First-principles data

C18H20CuN2O4 [P-1, no. 2] by r2SCAN+rVV10 -> magnitude of e²qQ/h at the Cu site 19.4 MHz, highest Cu NQR frequency 11.2 MHz
CaSc2I6 [P-1] by r2SCAN+rVV10 -> E_above_hull 12 meV per atom, atomization energy per atom 3.63 eV/atom, crystallographic density D_x 4.60 g/cc, energy of formation including the spin-orbit interaction -1.458 eV/atom
zinc-blende Ge0.5Si0.5, Al dopant on a Si site by HSE06 -> acceptor level (0/−) above E_v 0.03 eV
Ni7Hf3P4 [C2/m, no. 12] by r2SCAN -> ε_2^inter(3 eV) 14, ε_2^inter(5 eV) 9.0
Ba4AsPO [Cmcm, no. 63] by r2SCAN+rVV10 -> percent change in lattice parameter a per 1% change in volume 0.30, percent change in lattice parameter b per 1% change in volume 0.40, percentage lattice strain Δc/c at 1% volume dilatation 0.31
CuLaO3 [Pbcm, no. 57] by r2SCAN with spin–orbit coupling -> SOC-induced valence-band spin splitting 0.00 meV, linear spin-splitting coefficient for holes 0.00 eV Å, conduction band spin-splitting energy 0.00 meV, coefficient α of the linear-in-k spin splitting in the conduction band 0.00 eV Å
CuGeP2 [I-42d, no. 122] by PBEsol -> bulk elastic modulus 94 GPa
CdMgBaSb2 [F222, no. 22] by optB88-vdW -> largest normal-mode wavenumber at the simulation cell's Brillouin-zone center 240.1 1/cm, formation energy referenced to the I4/mmm phases of BaMg2Sb2 and BaCd2Sb2 -11.89 meV per atom
ThReB4 [Cmmm] by r2SCAN with spin–orbit coupling (remark: The undoped crystal's own electrons and holes change the coefficient by 10 μV/K or more up to 10²¹ per cm³ at 300 K, up to 10²¹ at 600 K and up to 10²¹ at 900 K, and the second set's often at heavier doping and lower temperature too. Those values, of which some even have their sign reversed, hang on the overlap, and on giving electrons and holes the same relaxation time. r2SCAN can close a real gap. HSE06 gives these bands no gap) -> Seebeck coefficient S of the undoped material at 300 K -7 uV/K, Seebeck coefficient S of the undoped material at 600 K -10 uV/K, Seebeck coefficient S of the undoped material at 900 K -13 uV/K
amorphous Co74Nb8P18 by r2SCAN (remark: a learned potential made the glass) -> harmonic heat capacity at 100 K 0.224 J/g·K, harmonic heat capacity at 150 K 0.309 J/g·K, harmonic heat capacity at 200 K 0.356 J/g·K, harmonic heat capacity at 250 K 0.382 J/g·K, harmonic heat capacity at 300 K 0.398 J/g·K, harmonic heat capacity at 400 K 0.416 J/g·K
Mg3Si6P8 [P4332], P vacancy, site 24e at 0.11 0.14 0.38 by HSE06 -> donor level (+/0) above E_v 1.36 eV, donor level (+/0) below E_c 1.33 eV, acceptor level (0/−) above E_v 1.46 eV, acceptor level (0/−) below E_c 1.22 eV
Mg3Y2LuN3O3 [C2/m], on the lattice of Mg3LuSc2N3O3 by SevenNet-0 (machine-learned potential) -> G_Hill 82.77 GPa, VRH Young's modulus 220.6 GPa, isotropic Poisson ratio (VRH) 0.332, longitudinal sound speed in the polycrystalline material 7.232 km s⁻¹, shear sound speed (polycrystalline) 3.624 km s⁻¹, Θ_D (elastic) 538.9 K
Ti2PTe [R3m] by r2SCAN -> density of states at the Fermi level 0.65 per eV per atom
P63/mmc Zr(0001) on F-43m GaP(110) by r2SCAN+rVV10 -> minimum distance across the interface d_min 2.46 angstrom, interfacial dipole -0.26 eV
Sc4HfN5 [Immm] by r2SCAN -> mean atomic volume 11 Å³ per atom
Ir5VTi6 [Cmmm, no. 65] by r2SCAN -> total magnetic moment per atom 0.0 μ_B/atom
IrGdBr6 [C2, no. 5] by HSE06 -> calculated bandgap 3.0 eV
Pnma PtGe(001) on P213 ZrOS(100) by r2SCAN+rVV10 with HSE06 band edges (remark: this method failed a lab check: a barrier's change between two metals on one substrate) -> n-type barrier height 1.14 eV, p-type barrier height 2.34 eV
Sc3Cu3Sb4 [I-43d] by r2SCAN -> Cu–Sb nearest-neighbor distance 2.58 angstrom, Sc–Cu nearest-neighbor distance 2.84 angstrom
Cr4OF11 [P2, no. 3] by r2SCAN+U -> E_f -2.9 eV/atom
ordered Ti2MnIn0.5Al0.5 [P-4m2, no. 115] by r2SCAN -> bulk elastic modulus 100 GPa
ordered Cd0.25Zn0.75O [P3m1, no. 156], temperature: 300 by Boltzmann equation in PET-MAD, on a structure that the potential relaxed and DFT didn't -> direction-averaged lattice thermal conductivity at 300 K from the phonon BTE with a machine-learning interatomic potential 15.22 W/(m·K), maximum directional lattice thermal conductivity κ_lat at T = 300 K (BTE with MLIP force constants) 18.16 W/(m·K), lattice thermal conductivity along the least conductive direction at 300 K (BTE, machine-learned potential) 9.34 W/(m·K), κ_L,max/κ_L,min at 300 K (MLIP, BTE) 1.95, average lattice thermal conductivity without isotope scattering at 300 K from the Boltzmann transport equation with a machine-learned interatomic potential 16.30 W/(m·K), average phonon broadening relative to mode frequency at 300 K from the BTE with a machine-learning force field 1.10 %
KTi2F7 [P2/m] by r2SCAN+U -> energy separation to the next valence band of the same spin 0.09 eV
rock-salt GdAs by r2SCAN+rVV10 -> ε_2^inter(0.5 eV) 0.67, ε_2^inter(0.75 eV) 5.8, ε_2^inter(1 eV) 11, ε_2^inter(1.25 eV) 11, ε_2^inter(1.5 eV) 13, ε_2^inter(2 eV) 10